Calculated properties

Compound, Space group, Functional, Result
Cr2TeSe2, Immm, r2SCAN meta-GGA, magnetic moment on the chromium atom 3.06 μ_B; magnetic moment on the tellurium atom -0.16 μ_B; magnetic moment on the selenium atom -0.20 μ_B
Fe1 Ta5, No. 12, r2SCAN meta-GGA, magnetic moment on the iron atom 1.64 μ_B
Fe6 Si6 Ti1, No. 191, r2SCAN meta-GGA, magnetic moment on the titanium atom 0.25 μ_B
C3 Ga3 Mn2 V4, No. 15, r2SCAN meta-GGA, magnetic moment on the manganese atom 2.72 μ_B
Ag3 Br2 F6 Ti1, No. 12, r2SCAN meta-GGA, magnetic moment on the bromine atom 0.12 μ_B
RbMoH2Cl8, P-1, r2SCAN+U+rVV10, magnetic moment on the molybdenum atom 0.78 μ_B
Cl4 In1 V1, No. 15, r2SCAN+U+rVV10, magnetic moment on the vanadium atom 1.77 μ_B
YSc2, Cmcm, r2SCAN meta-GGA, magnetic moment on the yttrium atom 0.32 μ_B